{"formula": "SrInClBr₂(010) slab", "sg": "P2₁/m", "case": "11.8 Å thin film", "xc": "HSE06", "calculated band gap [eV]": 4.17}